Crystal & Space group & System & Method & Calculated VBM–CBM gap [eV] \\
\hline
strontium trisulfide & Aea2, No. 41 & - & HSE06 & 2.2 \\
ordered Cs₀.₅Rb₀.₅AgBr₃ & P4/mmm, No. 123 & P4/mmm ordering, 33% unlike pairs & HSE06 & 0.0 \\
Al4InP2Sb3 & Imm2 & +1.5% uniaxial strain along [001], other dimensions held & r²SCAN+rVV10 & 1.0 \\
In₂AgZn & Pm, No. 6 & - & BEEF-vdW & 0.0 \\
BaAuAs & P6̄m2, No. 187 & - & HSE06 & 0.0 \\
Ac(CN2)Cl & P21/m & - & r²SCAN & 4.3 \\
Al3P2As & Imm2 & +0.5% biaxial strain in the (100) plane & optB88-vdW & 1.5 \\
C₆H₂Cl₄ & P2₁/c, No. 14 & - & r²SCAN+rVV10 & 3.7 \\
L10 iron platinum & - & - & AM05 & 0.0 \\
mercuric fluoride & Cmce, No. 64 & - & HSE06 & 2.8 \\
Zr₄NiIr & I422, No. 97 & - & r²SCAN & 0.0 \\
BaMg₂As₂ & Fddd, No. 70 & - & HSE06 & 1.4 \\
tetragonal double perovskite Sr2CdWO6 & I4/m & - & HSE06 & 4.6 \\
ordered HgSe₀.₈S₀.₂ & R3m, No. 160 & - & HSE06 & 0.0 \\
RaAl₂Br₆ & R3, No. 146 & - & HSE06+D3(BJ) & 4.3 \\
Rb2Ti6O13 & C2/m & - & HSE06 & 4.4 \\